Simulation summary

We ran DFT-PBEsol on trigonal Al3Cu3SeS5 in P31m and found that its electron effective mass is 0.29 electron masses.
We ran DFT-PBEsol on trigonal SrPtWO6 in P312 (remark: doubtful) and found that its electron effective mass is 2.49 electron masses.
When triclinic C16H14F2N2O2 in P-1 is calculated with r2SCAN+rVV10, the electron effective mass is 6.70 electron masses.
We ran DFT-r2SCAN on monoclinic YBiO2S in P21/m and found that its electron effective mass is 0.77 electron masses.
We ran r2SCAN+rVV10 on C8H14ClNO in P21 and found that its electron effective mass is 3.50 electron masses.
When RbMgIn2Cl5 in Immm is calculated with r2SCAN+rVV10, the electron effective mass is 1.30 electron masses.
We ran DFT-r2SCAN on rhombohedral PbHg2MgTe4 in R3m and found that its electron effective mass is 0.11 electron masses.
We ran DFT-PBEsol on trigonal RbCrS2O8 in P-3 (remark: doubtful) and found that its electron effective mass is 6.39 electron masses.
When Rb2AgVS4 in Fddd is calculated with r2SCAN+rVV10, the electron effective mass is 5.20 electron masses.
We ran BEEF-vdW on tetragonal IrSi4O10 in P4/ncc (remark: doubtful) and found that its electron effective mass is 5.40 electron masses.
We ran DFT-r2SCAN on trigonal B6NP5 in P3m1 and found that its electron effective mass is 0.34 electron masses.
We ran r2SCAN+rVV10 on rhombohedral NaIn2PuI6 in R3 and found that its electron effective mass is 20.00 electron masses.
When triclinic Ca2MgAl2Si3O12 in P1 is calculated with DFT-r2SCAN, the electron effective mass is 0.46 electron masses.
When monoclinic Na3BiMg2O6 in C2/m is calculated with r2SCAN+rVV10, without spin-orbit coupling, over all directions, the electron effective mass is 0.49 electron masses.
We ran DFT-r2SCAN on Er3CuSiS7 in P63 and found that its electron effective mass is 0.82 electron masses.
When PbBeF4 in I41/amd is calculated with DFT-r2SCAN, the electron effective mass is 1.70 electron masses.